SrAsFeMnO6 (space group R3) by MS2 (remark: another spin order may be lower) -> total magnetic moment per formula unit 2.0 μB
cubic Hf1 In1 Ni1 Rh1 (space group F-43m) by r2SCAN -> net moment 0.00 μB/formula unit
CrTiO3 (space group P1) by r²SCAN+U -> total magnetic moment per formula unit 0.00 μB
tetragonal Au2 Co4 Mn2 N1 (space group I4/mmm) by OFR2 (remark: another spin order may be lower) -> total spin moment 11.10 μB/formula unit
rhombohedral In4 Nd1 Te5 (space group R-3m) by r²SCAN+rVV10 (remark: 4f moments left out) -> total magnetic moment 0.00 μB per formula unit
trigonal N2 Sr2 Y1 (space group P-3m1) by r2SCAN -> net moment 0.00 μB/formula unit
tetragonal Fe2 O6 Sr1 Ti1 (space group P4/mmm) by LDA (remark: doubtful; another spin order may be lower) -> magnetic moment 4.86 μB/formula unit
rhombohedral S6 Ta2 Ti3 (space group R-3m) by r²SCAN+D3 -> net moment per formula unit 0.00 μB
trigonal Ba3 Nb6 O26 Si4 (space group P31m) by r²SCANh -> total magnetization 0.00 μB per formula unit
Sr4Ca2PbSnO2 (space group Cmmm) by r²SCAN+rVV10 -> total magnetization 0.00 μB per formula unit
cubic Co6 Ta1 Ti1 (space group Fm-3m) by PBEsol -> total spin moment per formula unit 0.00 μB
rhombohedral Ag1 Cs6 Pb8 (space group R-3) by r²SCAN+rVV10 -> total spin moment per formula unit 0.00 μB
Ta2CoBe3 (space group P63/mmc) by r2SCAN -> magnetic moment 0.00 μB/formula unit
monoclinic Hf1 O4 W1 (space group P2/c) by r²SCAN+rVV10 (remark: the magnetic order is undecided) -> total magnetic moment per formula unit 0.00 μB
LiBiO2 (space group P4mm) by optB86b-vdW -> total spin moment 0.00 μB/formula unit
triclinic Mo1 Nb2 O8 (space group P1) by HSE06 -> net moment m per formula unit 0.00 μB
cubic Cl6 Rb2 Se1 (space group Fm-3m) by r²SCAN+rVV10 -> magnetic moment 0.00 μB per formula unit
hexagonal Cl3 N3 Ni2 Sc2 (space group P-6m2) by PBE (remark: another spin order may be lower) -> magnetic moment per formula unit 2.40 μB
LiGdTe2 (space group R-3m) by r²SCAN+rVV10 -> total spin moment 0.00 μB per formula unit
monoclinic Ag5 F12 Fe2 (space group C2/m) by r²SCAN+U -> net moment 0.00 μB/formula unit
tetragonal As2 Ge1 K2 (space group P-4m2) by r²SCAN+rVV10 -> total magnetic moment 0.00 μB/formula unit
orthorhombic Ga3 In2 P3 S3 (space group Pmm2) by HSE06 -> net magnetic moment 0.00 μB per formula unit
rhombohedral Ba4 Ca1 Nb2 O12 Ti1 (space group R-3m) by r2SCAN -> total magnetic moment per formula unit 0.00 μB
rhombohedral Co2 Fe1 Ni2 (space group R3m) by r2SCAN (remark: another spin order may be lower) -> net moment m per formula unit 7.85 μB
Co4NiSi5 (space group P4/m) by AM05 -> total spin moment 0.30 μB/formula unit
full-Heusler Ni2TiSn by r2SCAN -> total magnetization 0.00 μB per formula unit
orthorhombic F3 Na1 V1 (space group Imma) by r2SCAN (remark: other calculations of this phase find no net moment) -> total spin moment per formula unit 3.0 μB
monoclinic K2 O9 Ti4 (space group C2/m) by r2SCAN -> net moment m per formula unit 0.00 μB
tetragonal Co4 Cu1 Ti5 (space group P4/mmm) by r2SCAN -> magnetic moment 2.70 μB/formula unit
rhombohedral K1 S2 Tm1 (space group R-3m) by r2SCAN (remark: other calculations of this phase find no net moment) -> total spin moment 2.0 μB/formula unit
tetragonal Ca1 Te2 Y1 (space group P4/nmm) by r²SCAN+rVV10 -> magnetic moment per formula unit 0.00 μB
hexagonal Bi1 Te4 V1 (space group P-6m2) by PBE+D3(BJ) (remark: another spin order may be lower) -> magnetic moment per formula unit 0.83 μB